Simulation summary

HSE06 run on GaLaS₄Sr(011) surface (space group P2₁/m), S-terminated, with Sr beneath, from the bulk band edges finished: surface ionisation energy = 5.4 eV
HSE06 run on Ag₂F₅Zn(001) surface (space group Cc), F-terminated, with Ag beneath, from the bulk band edges finished: surface ionisation energy = 8.2 eV
r2SCAN+rVV10 run on AlSiTe (space group R-3m), (0001) surface finished: surface ionisation energy = 5.1 eV
HSE06 run on C2H4LiO5P (space group P21/c), (010) surface, ending in H over Li, from the bulk band edges finished: surface ionisation energy = 8.0 eV
r²SCAN run on As₆BeSi₃Zn₂(110) surface (space group I4̄2d) finished: surface ionisation energy = 5.4 eV
r²SCAN run on Zn2SiO4 (space group R-3), (11-20) surface, ending in half a plane of O over 2 O and Zn2Si, from the bulk band edges finished: surface ionisation energy = 8.0 eV
r²SCAN run on AlAs₄In₄P(100) surface (space group I4̄m2), 6.3-Å-thick slab finished: surface ionisation energy = 5.2 eV
HSE06 run on As₂Ba₃O₈(101̄1) surface (space group R3̄m), terminated by half a layer of Ba, with Ba and O beneath, from the bulk band edges finished: surface ionisation energy = 5.6 eV
r2SCAN+rVV10 run on Ag₂AlGaSe₄(110) surface (space group I4̄), Se-terminated, with AgGa beneath, from the bulk band edges finished: surface ionisation energy = 5.8 eV
r2SCAN+D3(BJ) run on Hg₅SeTe₄(100) surface (space group I4̄), 20.3-Å-thick slab finished: surface ionisation energy = 5.2 eV
r²SCAN run on FMoO₄Sm(001) surface (space group P2₁/c), O-terminated, with F (out of OF), O (out of OF) and Mo beneath, from the bulk band edges (remark: 4f levels left out) finished: surface ionisation energy = 8.9 eV
r²SCAN run on CuLaSTe(111̄) surface (space group P2₁/c), Te-terminated, with Cu beneath, from the bulk band edges finished: surface ionisation energy = 4.7 eV
HSE06 run on Sc₂Te₃(0001) surface (space group R3̄c), 9.9-Å-thick slab finished: surface ionisation energy = 6.0 eV